compound  space group  theory  result
ZnBiBaF₇  P2₁/c  DFT-r2SCAN  cell volume 591.2 Å³; number of formula units Z 4
ordered Cd₀.₅Zn₀.₅S₀.₇₅Se₀.₂₅  Cmm2  DFT (LDA)  cell volume 354.3 Å³; number of atoms in the cell 16
Co₂WSi  Fm3̄m  vdW-DF-cx  cell volume (16 atoms) 190.2 Å³
NbC  P63/mmc  DFT-r2SCAN  cell volume (4 atoms) 44.88 Å³; volume per atom 11.22 Å³
GaAlAs2  P3m1  DFT-PBEsol  cell volume (4 atoms) 91.08 Å³
NiSe  P4/nmm  DFT (LDA)  cell volume 64.44 Å³; number of formula units Z 2
Ni₄Pt  I4/m  EAM (force field)  cell volume 113.0 Å³; number of atoms in the cell 10
RbGdZnSe3  Cmcm  r2SCAN+rVV10  cell volume (24 atoms) 681.8 Å³; volume per atom 28.41 Å³